| Compound | Space group | Method | Magnetization M [μ_B/atom] |
|---|---|---|---|
| Cs₂U₃Se₈ | C2/m, no. 12 | r2SCAN+rVV10 | 0.15 |
| Eu3OsO7 | Cmcm | DFT-r2SCAN | 1.64 |